First-principles data

cesium tungsten phosphide (Cs₆WP₄) [P6₃mc, no. 186] / r2SCAN+rVV10 / E above hull: 0.0 meV per atom / E_coh per atom: 3.04 eV per atom / crystal density: 4.31 g/cm3 / heat of formation with spin-orbit effects included: -0.560 eV per atom
TlVBr₂F [P4/mmm, no. 123] / r2SCAN+U+rVV10 / E above hull: 74 meV per atom / crystal density: 6.17 g/cm3 / heat of formation with spin-orbit effects included: -1.537 eV per atom